First-principles data

Ga4Al3P3As4 (Imm2) by BLYP+D3(BJ) -> electron effective mass 0.15 m0
LiNbO3-type manganese metastannate by r2SCAN+U -> electron effective mass 0.28 m0